AlBaGeH in P3m1 (+1.6% strain applied along the [0001] axis) was studied in PBE0@PBE (remark: doubtful: the step to a band edge, which was taken from another method's bands, may not hold here), where its calculated E_g equals 1.7 eV.
In experiments on MgSe (zincblende, F-43m) at ambient pressure, the band gap is 4.0 eV. rock-salt MgSe in Fm-3m (at 6 GPa) was studied in DFT (PBE), where its calculated E_g equals 2.0 eV.
Within HSE06 hybrid DFT, CoI₃O₉ in R3 is found to have a calculated E_g of 4.0 eV.
As₂K₄Zn in R3̄m (P = 1 GPa) was studied in TASK, where its calculated E_g equals 2.8 eV.
In the lab, BN (phase not stated) at ambient pressure shows a band gap of 6.4 eV (300 K, indirect). BN in Fmm2 (at 2 GPa) was studied in GW (G0W0@PBE), where its calculated E_g equals 4.6 eV.
antifluorite K₂Se in Fm3̄m was studied in HSEsol, where its calculated E_g equals 3.0 eV.
α-Pt₂Si was studied in r2SCAN meta-GGA, where its calculated E_g equals 0.0 eV.
Within HSE06 hybrid DFT, Br₂CsLi in P4/nmm is found to have a calculated E_g of 5.4 eV.
Hf₂O₆SnSr in P4/mmm was studied in HSE06@PBE, where its calculated E_g equals 4.2 eV.
Within DFT-LDA, C₅Si₄Sn in R3m is found to have a calculated E_g of 1.0 eV.
In experiments on AlN (P63mc), the band gap is 6.2 eV (wurtzite, 300 K, direct). Within PBE0, wurtzite AlN in P63mc is found to have a calculated E_g of 6.4 eV.
Na₂Te in Fm3̄m (+1.6% axial strain along [110] at fixed cross-section) was studied in WC, where its calculated E_g equals 2.0 eV.